Computed values

3C-SiC, diffusion of interstitial copper, q = +1 / RPA+ on r²SCAN's orbitals (remark: this method missed its lab check) / Em (3D) 1.71 eV
gallium nitride GaN, migration of the nitrogen vacancy, q = +3 / r²SCAN (remark: not checked against measurements) / barrier height for a single migration step of 3.18 Å (shortest jump length) 2.92 eV
Y2O3 in Ia-3, La migration by the interstitial mechanism, bixbyite, charge +3 / HSE06 / Em (3D) 1.86 eV
hexagonal BN in P6₃/mmc, diffusion of interstitial silicon, q = 0, unpaired electrons: 2 / r²SCAN / migration energy barrier Em parallel to the (0 0 1) plane 0.22 eV